We ran DFT-PBEsol on orthorhombic ordered FeGa0.25Al0.75 (Pmmm, orthorhombic) and found that its phonon-limited current spin polarization P, maximized over direction is 0.00 %, its abs(mean current spin polarization), e–ph scattering only is 0.00 % and its e-ph-limited resistivity at 300 K, minimised over current direction is 33.08 μΩ-cm.